Task: estimate the GGA-PBEsol result for orthorhombic ZrNbTi2Si4 [Pmm2, no. 25].
Answer: unit cell volume (Z = 1) 122.7 Å³

Q: What does BEEF-vdW give for tetragonal LaCdGa2Al [I-4m2, no. 119]?
A: The volume of the unit cell (Z = 2) is 221.3 Å³.

Q: What does HSE03 give for trigonal ScHf2N3 [P-3m1, no. 164]?
A: The unit-cell volume is 68.80 Å³ and the number of atoms in the cell is 6.

Task: estimate the r²SCAN result for rhombohedral BaCo2(AsO4)2 [R-3, no. 148].
Answer: unit cell volume (hexagonal axes) 509.3 Å³ and number of atoms in the cell 39

Q: What does r²SCAN give for monoclinic Cr5Te2Se6 [C2/m, no. 12]?
A: The unit cell volume (Z = 2) is 559.0 Å³.

Q: What does r²SCAN give for tetragonal FeGa2Sn [P4/mmm, no. 123]?
A: The conventional cell volume is 1492 Å³, the number of atoms in the cell is 80 and the volume per atom is 18.65 Å³.

Q: What does r²SCAN give for rhombohedral SrAg6F8 [R-3, no. 148]?
A: The volume of the unit cell (hexagonal axes, Z = 3) is 703.3 Å³.

Q: What does SevenNet-l3i5 (machine-learned potential) give for monoclinic Mn3Fe4 [C2/m, no. 12]?
A: The unit cell volume is 157.3 Å³ and the number of atoms in the cell is 14.

Q: What does MS2 give for AgCd2GaS4 [Pmn21]?
A: The cell volume (Z = 2) is 374.6 Å³ and the volume per atom is 23.41 Å³.

Task: estimate the HSE result for rhombohedral BaMgZn2 [R3m, no. 160].
Answer: volume of the conventional unit cell (hexagonal axes) 340.6 Å³ and number of atoms in the cell 12

Task: estimate the r²SCAN result for tetragonal Nb8In [I4/mmm, no. 139].
Answer: cell volume V 332.3 Å³, number of formula units Z 2 and volume per atom 18.46 Å³

Q: What does r²SCAN give for KMnSb [P4/nmm]?
A: The unit cell volume (6 atoms) is 177.8 Å³ and the volume per atom is 29.63 Å³.